DFT results

## HgBaO2 (R-3m)
DFT (r2SCAN) results
stiffness coefficient c11: 63.3 GPa
stiffness coefficient c12: 31.2 GPa
stiffness coefficient c13: 45.1 GPa
stiffness coefficient c33: 140 GPa
stiffness coefficient c44: 4.0 GPa
stiffness coefficient c14: -2.2 GPa

## Al2La3Sr (Pmc21)
DFT (r2SCAN) results
stiffness coefficient c44: 20.8 GPa
stiffness coefficient c55: 22.1 GPa
stiffness coefficient c66: 18.6 GPa

## Cd3Gd (P63/mmc)
DFT (r2SCAN) results
stiffness coefficient c11: 76.4 GPa
stiffness coefficient c12: 60.0 GPa
stiffness coefficient c13: 40.4 GPa
stiffness coefficient c33: 118 GPa
stiffness coefficient c44: 26.0 GPa

## TiSiSb (P4/nmm)
DFT (r2SCAN) results
stiffness coefficient c11: 225 GPa
stiffness coefficient c12: 74.2 GPa
stiffness coefficient c13: 57.4 GPa
stiffness coefficient c33: 226 GPa
stiffness coefficient c44: 105 GPa
stiffness coefficient c66: 122 GPa